Simulation summary

r²SCAN+rVV10 run on monoclinic Ba2TeSe4 (space group P21/m) finished: unit cell volume (Z = 2) = 446.6 Å³